ScNi4Al8 (I4/mmm) by r2SCAN meta-GGA -> volume 14 Å³/atom
Cd4MgS4Se (R3m), +1.6% biaxial strain in the (11-20) plane by r2SCAN meta-GGA -> volume 26 Å³/atom
Sn₃WSSe₇ (Pm, monoclinic) by rVV10 -> volume 26 Å³/atom
DyAg₃Ga₂ (P6/mmm, hexagonal) by DFT (PBEsol) -> volume 19 Å³/atom